K₃AlAs₂ (P-1, triclinic) was studied in r²SCAN+rVV10, where its Pugh ratio (K/G) equals 2.05, its vl equals 3.51 km s⁻¹, its transverse speed of sound equals 1.91 km s⁻¹, its average sound velocity equals 2.13 km s⁻¹, its characteristic Debye temperature Θ equals 202 K and its minimum phonon thermal conductivity equals 0.41 W/mK.